Simulation summary

At the HSE06 hybrid DFT level, the (0 1 1) surface of ZnSiAsP (I2₁2₁2₁) (terminated by a half layer of As, with Zn beneath, from the bulk band edges) shows a surface ionization energy of 5.10 eV.
At the r2SCAN meta-GGA level, the (1 0 0) surface of Sr₆Y₂Al₄O₁₅ (C2) (Sr-terminated, with O beneath, from the bulk band edges) shows a surface ionization energy of 2.94 eV.